Calculated properties

Rh₇Sn₃ (C2/m) by r2SCAN → shortest distance from Sn to its first shell of neighbours 2.633 Å, longest distance from Sn to its first shell of neighbours 3.199 Å